Simulation summary

When Pb3SnSeTe2S in Pmm2 (-1.6% biaxial strain in the (001) plane) is calculated with r2SCAN, the mean in-plane stress, positive in tension is -1.582 GPa. When CrAl in Fd-3m (-1.5% biaxial strain in the (110) plane) is calculated with PBEsol, the mean in-plane stress, positive in tension is -4.557 GPa.